Computed values

| compound | space group | functional | result |
|---|---|---|---|
| DyPtF7 | No. 14 | r2SCAN meta-GGA | cell volume (36 atoms) 500.4 Å³ |
| Sr7Ag24BeF48 | P1 | r2SCAN meta-GGA | cell volume 1203 Å³; number of formula units Z 1 |